DFT results

| Formula | Symmetry | Method | Result |
|---|---|---|---|
| CuMnS2 | No. 122 | PBE | theoretical density 4.01 g/cc; E_compound − E_competing phases 64 meV atom⁻¹; atomization energy per atom 3.82 eV atom⁻¹; electronic density of states at the Fermi level N(EF) 0.45 per eV per atom |
| TmNi4Be4 | No. 139 | PBE | theoretical density 7.19 g/cc; E_compound − E_competing phases 60 meV atom⁻¹; electronic density of states at the Fermi level N(EF) 0.44 per eV per atom |